Calculated properties

Formula & Space group & Functional & Remark & Result \\
\hline
rhombohedral intermetallic La$_{6}$Mg$_{2}$FeCo & No. 160 & DFT-r2SCAN & - & g(E$_{F}$) 1.11 per eV per atom \\
monoclinic W$_{2}$N$_{3}$Cl$_{3}$ & No. 6 & DFT-HSE06 & doubtful: it includes the strain energy of another functional's geometry & ΔH$_{f}$ -0.3 eV/atom \\